Simulation summary

r²SCAN and HSE06 gives monoclinic F8 La1 Pd2 [C2/m] (remark: has imaginary modes) an electronic dielectric constant of 3.11, an optical refractive index of 1.76, a birefringence Δn of 0.220, a sub-bandgap reflectance of 0.076, an α_e of 16.1 Å³ per formula unit and a highest LO frequency of the IR-active modes of 654 cm⁻¹.